Calculated properties

Compound & Symmetry & System & expt. & Theory & Result \\
\hline
Tl3VS4 & I-43m & on the r2SCAN+rVV10 structure & band gap 1.76 eV (cubic, photoconductivity) & an optimally tuned hybrid with spin-orbit coupling & calculated min. direct gap 2.76 eV \\
La$_{3}$AgSnSe$_{7}$ & P6$_{3}$, hexagonal & - & - & r2SCAN+rVV10 & calculated min. direct gap 1.80 eV; calculated SOC-corrected band gap 1.62 eV \\